crystal & space group & functional & remark & result \\
\hline
TiRu$_2$SrO$_6$ & P4/mmm & LDA & another spin order may be lower & magnetic moment per formula unit 0.93 μB \\
MgSi$_2$CN$_2$ & Cc & r²SCAN & - & magnetic moment per formula unit 0.00 μB \\
YLiGe & P$\bar{6}$2m & GGA-PBE & - & total magnetic moment 0.00 μB/formula unit \\
VSb$_3$O$_7$ & P$\bar{1}$ & GGA-PBEsol & - & net moment 0.00 μB/formula unit \\
Bi$_2$La & Cmcm & r2SCAN+rVV10 & - & total moment μ$_{tot}$ 0.00 μB per formula unit \\
L12 Pt$_3$Fe & Pm$\bar{3}$m & r²SCAN & not the ground state & magnetic moment 4.64 μB/formula unit \\
Hf$_5$Sc$_2$Na$_2$N$_8$ & P$\bar{3}$m1 & r²SCAN & - & net moment per formula unit 0.00 μB \\
Ru$_2$CaP$_2$ & I4/mmm & r²SCAN & - & net magnetic moment 0.00 μB/formula unit \\
MnB & Cmcm & r²SCAN & - & total magnetization per formula unit 2.09 μ_B \\
Al$_8$Sr$_3$ & I4/mmm & r²SCAN & - & magnetic moment per formula unit 0.00 μB \\
TiYO$_3$ & R3c & r²SCAN & - & net magnetic moment 1.0 μB per formula unit \\
ZnSiB$_2$O$_6$ & R$\bar{3}$ & HSEsol & - & magnetic moment 0.00 μB/formula unit \\
Y$_2$GeBr$_2$ & R$\bar{3}$m & r2SCAN+D4 & - & total spin moment 0.00 μB/formula unit \\
Fe$_3$Si (triiron silicide) & P6$_3$/mmc & GGA-PBEsol & - & total magnetic moment 4.56 μB per formula unit \\
Ga$_4$Sc$_4$Y$_5$ & I4/m & r²SCAN & the magnetic order is undecided & total spin moment 0.18 μB per formula unit \\
VSnS$_3$Se & P3m1 & PBEsol+SOC & another spin order may be lower & net magnetic moment 0.53 μB/formula unit \\